First-principles data

Crystal, Symmetry, Method, Calculated G0W0 band gap without excitonic effects [eV]
Mg2ZnS3, Cc, "G0W0@r2SCAN, before the exciton", 4.83